Measurements on Mn2SeBr2 (phase not stated) find a density of 3.92 g/cm³ (yellow-grey form, before heating to 100 C). Calculations on Mn₂SeBr₂ (space group No. 166) with r2SCAN+rVV10 yield an energy above the convex hull of 14 meV atom⁻¹, a cohesive energy (E_coh) of 3.61 eV/atom and a crystal density of 4.89 g/cm3. With PET-OMAD-S (machine-learned potential), we obtain for MoHfB₂ (space group No. 38) a G_VRH of 174.1 GPa, a Young's modulus (Voigt–Reuss–Hill average) of 417.4 GPa, a polycrystalline Poisson's ratio ν (Hill average) of 0.199, a vL (polycrystal) of 6.511 km/s, a vt (polycrystal) of 3.993 km/s and a Debye temperature from elastic wave velocities of 585.5 K.